First-principles data

r2SCAN+U run on Mg₂VO₃ [#164] finished: Pugh's ratio B/G = 1.37, speed of sound (longitudinal) = 8.90 km/s, S-wave velocity VS = 5.41 km/s, mean sound speed = 5.98 km/s, Debye characteristic temperature = 840 K, κph,min = 2.4 W/m·K
r2SCAN+rVV10 run on R-3m CuInO2(11-20) on P63/mmc WSe2(0001) finished: separation work = 0.546 J m-2, shortest distance across the interface = 2.86 Å, interface dipole potential step ΔV = 0.210 eV